{"formula": "Sr2InUS6", "sg": "#146", "xc": "r2SCAN+rVV10", "m_n* parallel to the (001) plane [m_0]": 1.6}